Computed values

| Crystal | Space group | Method | Remark | Result |
|---|---|---|---|---|
| tetragonal ZrBaN2 | P4/nmm, No. 129 | r2SCAN+SOC | - | relaxation-time-normalized electrical conductivity of the undoped crystal parallel to the a axis at 900 K 0.0026 ×10¹⁸ per Ω m s; intrinsic c-axis conductivity normalised by the relaxation time τ at 900 K 6.4e-05 ×10¹⁸ per Ω m s |
| cubic tungsten(VI) oxide | - | r2SCAN+SOC | The undoped crystal's own electrons and holes change the coefficient by 10 μV/K or more up to 10¹⁸ per cm³ at 600 K and up to 10²⁰ at 900 K, and the second set's often at heavier doping and lower temperature too. Those values, of which some even have their sign reversed, hang on the gap, and on giving electrons and holes the same relaxation time. r2SCAN usually makes a gap too narrow. HSE06 gives these bands a gap of 1.51 eV | 600 K conductivity-to-relaxation-time ratio (undoped) 0.018 ×10¹⁸ per Ω m s; 900 K conductivity-to-relaxation-time ratio (undoped) 0.37 ×10¹⁸ per Ω m s |
| wurtzite cadmium oxide | P63mc, No. 186 | r2SCAN+SOC | The undoped crystal's own electrons and holes change the coefficient by 10 μV/K or more up to 10¹⁹ per cm³ at 300 K, up to 10²⁰ at 600 K and up to 10²⁰ at 900 K, and the second set's often at heavier doping and lower temperature too. Those values, of which some even have their sign reversed, hang on the gap, and on giving electrons and holes the same relaxation time. r2SCAN usually makes a gap too narrow. HSE06 gives these bands a gap of 1.10 eV | relaxation-time-normalized electrical conductivity of the undoped crystal parallel to the a axis at 300 K 0.093 ×10¹⁸ per Ω m s; relaxation-time-normalized electrical conductivity of the undoped crystal parallel to the a axis at 600 K 0.91 ×10¹⁸ per Ω m s; relaxation-time-normalized electrical conductivity of the undoped crystal parallel to the a axis at 900 K 2.4 ×10¹⁸ per Ω m s; intrinsic c-axis conductivity normalised by the relaxation time τ at 300 K 0.058 ×10¹⁸ per Ω m s; intrinsic c-axis conductivity normalised by the relaxation time τ at 600 K 0.65 ×10¹⁸ per Ω m s; intrinsic c-axis conductivity normalised by the relaxation time τ at 900 K 1.8 ×10¹⁸ per Ω m s |
| tetragonal InZn2AgTe4 | I-42m, No. 121 | r2SCAN+SOC | The undoped crystal's own electrons and holes change the coefficient by 10 μV/K or more up to 10¹⁸ per cm³ at 900 K, and the second set's often at heavier doping and lower temperature too. Those values hang on the gap, and on giving electrons and holes the same relaxation time. r2SCAN usually makes a gap too narrow. HSE06 gives these bands a gap of 1.28 eV | 600 K conductivity-to-relaxation-time ratio (undoped) 0.00054 ×10¹⁸ per Ω m s; 900 K conductivity-to-relaxation-time ratio (undoped) 0.017 ×10¹⁸ per Ω m s |
| marcasite iron(II) disulfide | - | r2SCAN+SOC | The undoped crystal's own electrons and holes change the coefficient by 10 μV/K or more up to 10¹⁸ per cm³ at 900 K, and the second set's often at heavier doping and lower temperature too. Those values hang on the gap, and on giving electrons and holes the same relaxation time. r2SCAN usually makes a gap too narrow. HSE06 gives these bands a gap of 2.23 eV | relaxation-time-normalized electrical conductivity of the undoped crystal parallel to the a axis at 600 K 6.2e-05 ×10¹⁸ per Ω m s; relaxation-time-normalized electrical conductivity of the undoped crystal parallel to the a axis at 900 K 0.0098 ×10¹⁸ per Ω m s; undoped electrical conductivity over relaxation time along the b axis at 600 K 3.7e-05 ×10¹⁸ per Ω m s; undoped electrical conductivity over relaxation time along the b axis at 900 K 0.0065 ×10¹⁸ per Ω m s; intrinsic c-axis conductivity normalised by the relaxation time τ at 600 K 4.2e-05 ×10¹⁸ per Ω m s; intrinsic c-axis conductivity normalised by the relaxation time τ at 900 K 0.0079 ×10¹⁸ per Ω m s |
| monoclinic CdCu2SiTeS3 | Cm, No. 8 | r2SCAN+SOC | The undoped crystal's own electrons and holes change the coefficient by 10 μV/K or more up to 10¹⁸ per cm³ at 900 K, and the second set's often at heavier doping and lower temperature too. Those values hang on the gap, and on giving electrons and holes the same relaxation time. r2SCAN usually makes a gap too narrow. HSE06 gives these bands a gap of 1.70 eV | intrinsic σ/τ along the most conductive axis at 600 K 0.00046 ×10¹⁸ per Ω m s; intrinsic σ/τ along the most conductive axis at 900 K 0.024 ×10¹⁸ per Ω m s; second-largest eigenvalue of the σ/τ tensor at zero doping and 600 K 0.00032 ×10¹⁸ per Ω m s; second-largest eigenvalue of the σ/τ tensor at zero doping and 900 K 0.015 ×10¹⁸ per Ω m s; intrinsic conductivity per relaxation time σ/τ at 600 K along the least conductive axis 0.00028 ×10¹⁸ per Ω m s; intrinsic conductivity per relaxation time σ/τ at 900 K along the least conductive axis 0.013 ×10¹⁸ per Ω m s |
| tetragonal ordered Mg0.5Hg0.25Cd0.25Se | I-42m, No. 121 | r2SCAN+SOC | - | 900 K conductivity-to-relaxation-time ratio (undoped) 0.00071 ×10¹⁸ per Ω m s |
| Na3AlAs2 | Ibam | HSE06+SOC | - | relaxation-time-normalized electrical conductivity of the undoped crystal parallel to the a axis at 900 K 0.00037 ×10¹⁸ per Ω m s; undoped electrical conductivity over relaxation time along the b axis at 900 K 0.00028 ×10¹⁸ per Ω m s; intrinsic c-axis conductivity normalised by the relaxation time τ at 900 K 0.00049 ×10¹⁸ per Ω m s |
| orthorhombic tin monosulfide | Cmc21, No. 36 | HSE06+SOC | - | 900 K conductivity-to-relaxation-time ratio (undoped) 0.0014 ×10¹⁸ per Ω m s |
| cubic Ta2ZnN4 | Fd-3m, No. 227 | HSE06+SOC | - | 600 K conductivity-to-relaxation-time ratio (undoped) 0.00012 ×10¹⁸ per Ω m s; 900 K conductivity-to-relaxation-time ratio (undoped) 0.0086 ×10¹⁸ per Ω m s |
| 2H-molybdenum diselenide | P63/mmc, No. 194 | HSE06+SOC | - | 900 K conductivity-to-relaxation-time ratio (undoped) 0.0016 ×10¹⁸ per Ω m s |
| CaMgSn | Pnma | HSE06+SOC | - | relaxation-time-normalized electrical conductivity of the undoped crystal parallel to the a axis at 300 K 7.8 ×10¹⁸ per Ω m s; relaxation-time-normalized electrical conductivity of the undoped crystal parallel to the a axis at 600 K 9.7 ×10¹⁸ per Ω m s; relaxation-time-normalized electrical conductivity of the undoped crystal parallel to the a axis at 900 K 12 ×10¹⁸ per Ω m s; undoped electrical conductivity over relaxation time along the b axis at 300 K 4.7 ×10¹⁸ per Ω m s; undoped electrical conductivity over relaxation time along the b axis at 600 K 7.5 ×10¹⁸ per Ω m s; undoped electrical conductivity over relaxation time along the b axis at 900 K 12 ×10¹⁸ per Ω m s |